| compound | space group | functional | result |
|---|---|---|---|
| Y2Au15In2 | R-3m, No. 166 | DFT-r2SCAN | average net Bader charge per Y atom 1.95 e; average net Bader charge per Au atom -0.34 e; average net Bader charge per In atom 0.59 e |
| WFe14Al | P4/mmm, No. 123 | DFT-r2SCAN | average net Bader charge per W atom 0.20 e; average net Bader charge per Fe atom -0.11 e; average net Bader charge per Al atom 1.33 e |